DFT results

At the r2SCAN level, GdFeC2 (Amm2, No. 38) shows a largest sphere-integrated spin magnetisation of 6.96 Bohr magnetons.
According to r2SCAN, AgSnNb2S4 (P-3m1, No. 164) has an average interband contribution to Im(ε) in the 800–2500 nm range of 8.4.